{"compound": "TiCr3CuTe8", "space_group": "R3m", "method": "r2SCAN", "cell volume V (hexagonal axes, 39 atoms) [Å³]": 1033}